r2SCAN predicts that BMg₂Pd₂Pt₄ [I4/mmm, no. 139] has a field gradient Vzz (B) of 0.55 ×10²¹ V/m², a field gradient's asymmetry (B) of 0.00, a quadrupole coupling size (B) of 0.544 MHz and a highest NQR line (B) of 0.272 MHz. r2SCAN gives Bi₂IO₄Y [P4/mmm, no. 123] a field gradient Vzz (O) of 6.56 ×10²¹ V/m², a field gradient's asymmetry (O) of 0.81, a quadrupole coupling size (O) of 4.06 MHz, a highest NQR line (O) of 1.11 MHz, a field gradient Vzz (I) of 13.9 ×10²¹ V/m² and a field gradient's asymmetry (I) of 0.00. r2SCAN gives Sc3CoSi3 [C2/m] a field gradient Vzz (Co) of 4.26 ×10²¹ V/m², a field gradient's asymmetry (Co) of 0.83, a quadrupole coupling size (Co) of 43.3 MHz and a highest NQR line (Co) of 8.59 MHz. r²SCAN+rVV10 gives C₃₀H₂₄Cl₆N₄O₈Zn₂ [P1̄, no. 2] a field gradient Vzz (Zn) of 7.49 ×10²¹ V/m², a field gradient's asymmetry (Zn) of 0.35, a quadrupole coupling size (Zn) of 22.1 MHz and a highest NQR line (Zn) of 6.47 MHz.